Ca3Y2ScPt6 (No. 5) by r2SCAN meta-GGA → volume of the conventional unit cell (24 atoms) 521.1 Å³, volume per atom 21.71 Å³
HgBi2 (P-3m1) by DFT (PBEsol) (remark: doubtful: it relaxed to a cell whose proportions differ from the given one's by over 8%) → volume of the conventional unit cell 92.58 Å³, number of atoms in the cell 3, volume per atom 30.86 Å³
CoF3 (No. 167) by RPBE (remark: doubtful) → cell volume (hexagonal axes) 293.4 Å³, number of formula units Z 6, volume per atom 12.22 Å³
KLiCdSe2 (No. 156) by PET-MAD-S 1.6 (machine-learned potential) → cell volume (5 atoms) 131.0 Å³